crystal, symmetry, case, functional, result, observed
BiCa2SbO6, C2/m, constrained to the Ca2InSbO6 lattice, HSE06 hybrid DFT, lowest zone-centre optic mode frequency (negative when imaginary) -62.54 cm-1, -
CdZnTe2, I-42d, -, HSE06 hybrid DFT, theoretical minimum direct energy gap 1.88 eV; theoretical electronic band gap Eg with SOC included 1.59 eV, -
Ag3AsSe4, Pmn21, -, r2SCAN+rVV10, heat of formation -0.08 eV atom⁻¹, -
pyrochlore Ti2Lu2O7, Fd-3m, free carriers (electrons), r2SCAN with spin–orbit coupling, maximum PF/τ at 300 K with a Seebeck coefficient of at least 100 μV/K in magnitude 7.6 ×10¹⁰ W/(m K² s), -
(010)-oriented ordered In0.5Al0.5Sb surface, Pmc21, -, r2SCAN+rVV10, E_vac − E_VBM 4.85 eV, -
Mo2N, Fd-3m, (100) surface, r2SCAN meta-GGA, vacuum work function 3.89 eV, Mo2N (phase not stated): work function = 5.33 eV
O3-type CrNaO2, -, -, r2SCAN+U, effective mass of electrons 1.80 mₑ, -
InAlP2, P-4m2, P on Al's site, r2SCAN with HSE06 band edges, "zero-phonon transition energy for hole capture by the q = 0 defect 1.27 eV; E_rel (h⁺ capture at q = 0) 0.27 eV; mean phonon energy ħω for hole capture at q = 0 36 meV; S (Huang–Rhys, lower bound) for h⁺ capture at q = 0 7.5; classical barrier height Eb for nonradiative h⁺ capture at q = 0 0.93 eV; free-to-bound emission peak (radiative hole capture, initial q = 0) 1.00 eV", -